Q: What does DFT-r2SCAN give for Sr2CuAgP2 (P-6m2)?
A: The energy above the hull (EAH) is 30 meV atom⁻¹, the crystal binding energy relative to isolated atoms is 3.75 eV per atom and the density is 5.11 g/cm^3.

Task: estimate the r2SCAN shifted to the HSE06 gap result for Na3LaEr2S6 (C2/m) (remark: 4f levels left out).
Answer: direct-transition absorption onset at α = 1 × 10⁴ cm⁻¹ 3.92 eV, calculated optical absorption onset relative to Eg 0.58 eV, direct-transition absorption onset at α = 10 × 10⁴ cm⁻¹ 4.06 eV, direct absorption coefficient at 589 nm 0.00 per μm and ideal solar cell efficiency for a 0.5 μm thick absorber with direct absorption only 0.2 %

Q: What does DFT-r2SCAN give for Sr2GaTaO6 (strontium gallium tantalate) (I4/m)?
A: The vibrational frequency with the highest IR intensity is 241 cm⁻¹, the IR intensity of the most intense mode is 3290 km/mol, the combined IR intensity of all vibrational modes is 10307 km/mol and the maximum polar LO phonon wavenumber is 754 cm⁻¹.

Q: What does DFT-r2SCAN give for Pd7In (I4/mmm) (at 5 GPa)?
A: The calculated band gap is 0.00 eV.

Q: What does DFT-r2SCAN give for Sb substituting for Cr in CrN (I4/mmm) (1 in 16)?
A: The lattice constant a is 2.970 Å, the length of lattice vector c is 4.177 Å, the mean dopant–neighbour distance over the 6 closest atoms is 2.100 Å and the atomic volume change ΔΩ/Ω0 is 2.954 %.

Task: estimate the DFT-r2SCAN result for Ru7Nb9O32 (Fmm2).
Answer: V/N 11.3 Å³ per atom

Q: What does DFT-HSE06 give for ScInGaAlO6 (R3) (remark: doubtful: the cell isn't fully relaxed)?
A: The V/N is 10.3 Å³ per atom.

Task: estimate the DFT-r2SCAN result for KZr2(PO4)3 (potassium zirconium phosphate) (R-3c).
Answer: per-axis rms displacement of K atoms from equilibrium at 298 K 0.202 Å, per-axis rms displacement of Zr atoms from equilibrium at 298 K 0.067 Å, per-axis rms displacement of P atoms from equilibrium at 298 K 0.074 Å and per-axis rms displacement of O atoms from equilibrium at 298 K 0.121 Å

Task: estimate the DFT-r2SCAN result for the interface between amorphous Al0.6P0.4O1.38N0.35 and GaN (remark: a learned potential made the glass).
Answer: density of the insulating layer 2.523 g/cm^3 and electronic dielectric constant of the gate insulator 2.516

Q: What does DFT-r2SCAN give for CuZn2AlTe4 (I-42m)?
A: The EPC constant λ at a p-type doping level of 0.1 holes/atom (r2SCAN) is 0.25, the logarithmic average phonon frequency ω_log at 0.1 holes per atom in r2SCAN is 9.3 meV, the r2SCAN-based critical temperature for superconductivity in anisotropic theory under p-type doping of 0.1 holes per atom is 0.0 K and the r2SCAN superconducting transition temperature at a doping of 0.1 holes per atom is 0.0 K.

Task: estimate the DFT-PBEsol result for Ba2BiI (R-3m) (remark: doubtful).
Answer: average electronic part of the relative permittivity 7.954 and zero-frequency electronic refractive index (directional average) 2.820

Q: What does r2SCAN+rVV10 give for a-Zn24.2Ga13Al7.6O55.2 (remark: a learned potential made the glass)?
A: The density is 4.93 g/cm^3.

Q: What does HSE06 with spin-orbit coupling give for MgAuO2 (Cmmm)?
A: The signed inversion gap at the HSE06 level (positive if normal, negative if inverted) is 1.31 eV, the Eg (HSE06+SOC) is 0.35 eV and the HSE06 topological band gap is 0.00 eV.

Task: estimate the DFT-r2SCAN result for Nd5As4O12Cl3 (P2/c).
Answer: elastic shear modulus 38.9 GPa, Young's modulus (Y) 99.4 GPa, Poisson coefficient 0.28, density 5.58 g/cm^3, K 69.1 GPa and Ranganathan–Ostoja-Starzewski anisotropy index 0.51

Task: estimate the DFT-HSE06 result for Sr2BiSbO6 (P2_1/c).
Answer: calculated minimum direct energy gap 3.98 eV, calculated band-gap energy (incl. SOC) 2.80 eV and calculated smallest same-k valence-to-conduction gap with SOC 3.39 eV

Task: estimate the DFT-r2SCAN result for the (0001) surface plane of ScCl (scandium monochloride) (R-3m).
Answer: work function Φ 4.16 eV

Task: estimate the DFT-PBEsol result for BaIrSiO6 (P312) (remark: doubtful).
Answer: min. optical phonon freq. at Γ (imag. as negative) 85.02 cm⁻¹

Task: estimate the r2SCAN+rVV10 result for SrS3 (strontium trisulfide) (Aea2) (remark: elastically unstable).
Answer: stiffness coefficient c11 48.3 GPa, stiffness coefficient c12 33.0 GPa, stiffness coefficient c13 20.9 GPa, stiffness coefficient c22 65.5 GPa, stiffness coefficient c23 32.0 GPa and stiffness coefficient c33 56.2 GPa

Task: estimate the DFT-HSE06 result for CdSnSbP (I212121).
Answer: calculated band gap 0.32 eV

Task: estimate the r2SCAN+rVV10 result for Pr10C4Br15 (P-1).
Answer: stiffness coefficient c45 -3.9 GPa, stiffness coefficient c46 1.6 GPa and stiffness coefficient c56 -3.0 GPa

Q: What does DFT-r2SCAN give for Ca2CuAu2 (Immm)?
A: The Cu 3d electron count per atom (filled states) is 9.8, the centre of gravity of the occupied Cu 3d states with respect to the Fermi energy is -2.53 eV, the Au 5d electron count per atom (filled states) is 9.8 and the centre of gravity of the occupied Au 5d states with respect to the Fermi energy is -4.95 eV.

Task: estimate the DFT-r2SCAN result for BaCu8P4 (I4/m).
Answer: K0 102 GPa

Task: estimate the DFT-PBEsol result for ordered Mo0.5W0.5B2 (R-3m) (2 + 2 superlattice).
Answer: DOS within ~0.4 eV of EF 0.284 states/eV per atom

Q: What does r2SCAN+rVV10 give for Cr(C3H6O)2(SCN)2 (P-1)?
A: The n-type DOS effective mass is 4.2 mₑ, the effective DOS Nc (T = 300 K) is 2.1e+20 cm^-3, the CB1–CB2 separation within the CBM spin channel is 0.12 eV, the effective mass of holes is 5.3 mₑ, the valence-band density-of-states effective mass is 9.0 mₑ and the effective density of states for holes at T = 300 K is 6.8e+20 cm^-3.

Q: What does DFT-r2SCAN give for Pd3Sn2P (Cmc2_1)?
A: The CIELAB lightness is 80, the color coordinate a* is 0.00, the CIE 1976 b* coordinate is 2 and the CIELAB chroma is 2.

Task: estimate the DFT-PBEsol result for a neutral Ni vacancy (7-fold site) in HfNiSi (R-3m) (36-atom cell).
Answer: calculated ε(lowest unoccupied) − ε(highest occupied) 0.000 eV

Task: estimate the r2SCAN+rVV10 result for Au2O3Se3S (P1).
Answer: V/N 19.4 Å³ per atom

Task: estimate the DFT-r2SCAN result for Hf2WZn (P4/mmm).
Answer: 450 nm reflectance 44 %, 550 nm reflectance 44 %, 633 nm reflectance 45 % and 650 nm reflectance 45 %

Q: What does DFT-r2SCAN give for MnCu7Zn4 (P-1)?
A: The density of electronic states at εF is 0.27 per eV per atom.

Task: estimate the DFT-r2SCAN result for Pd3Zn8 (C2/m).
Answer: stiffness coefficient c11 195 GPa, stiffness coefficient c12 110 GPa, stiffness coefficient c13 85.3 GPa, stiffness coefficient c22 170 GPa, stiffness coefficient c23 129 GPa and stiffness coefficient c33 189 GPa

Q: What does DFT-r2SCAN give for LiPb2InO6 (R3)?
A: The unsigned quadrupole coupling constant (QCC) of In is 89.3 MHz and the highest zero-field quadrupole resonance frequency of the In nuclei is 14.9 MHz.

Task: estimate the B3LYP result for 2H-molybdenum diselenide (P6_3/mmc) (remark: it relaxed far from the starting structure).
Answer: lattice constant a 3.360 Å and length of lattice vector c 19.748 Å
In the lab, it shows a = 3.29, c = 12.8 Å (hexagonal).